Computed values

FeRbSiO4 [Pna2_1] was studied in r2SCAN+U, where its energy relative to competing phases equals -20 meV/atom.

Os2Lu [Fd-3m] was studied in DFT-r2SCAN, where its energy relative to competing phases equals 60 meV/atom.

Mn3Fe2WO9 [P63cm] was studied in DFT-r2SCAN, where its energy relative to competing phases equals 65 meV/atom.

IrSi2 [Fm-3m] was studied in DFT-PBE, where its energy relative to competing phases equals 49 meV/atom.

Within r2SCAN+U, NiTeO4 [I41md] is found to have an energy relative to competing phases of 35 meV/atom.

Within r2SCAN+rVV10, ScLiSi [F-43m] is found to have an energy relative to competing phases of 176 meV/atom.

Within DFT-r2SCAN, Mg3B4 [Immm] is found to have an energy relative to competing phases of 97 meV/atom and an electronic density of states at the Fermi level N(E_F) of 0.16 per eV per atom.

Within r2SCAN+rVV10, Mo3Hg2Te3 [Cmcm] is found to have an energy relative to competing phases of 5 meV/atom and an electronic density of states at the Fermi level N(E_F) of 0.22 per eV per atom.

Within DFT-r2SCAN, InHg2Li2 [P4/mbm] is found to have an energy relative to competing phases of 9 meV/atom and an electronic density of states at the Fermi level N(E_F) of 0.32 per eV per atom.

Ac2Ba4GeTe5 [P-3m1] was studied in r2SCAN+rVV10, where its energy relative to competing phases equals 36 meV/atom and its atomisation energy per atom equals 4.62 eV atom⁻¹.

Ga3Mn2Th [P6/mmm] was studied in DFT-r2SCAN, where its energy relative to competing phases equals 46 meV/atom and its electronic density of states at the Fermi level N(E_F) equals 0.53 per eV per atom.

Within r2SCAN+U, FeCsO2 [Ima2] is found to have an energy relative to competing phases of -107 meV/atom.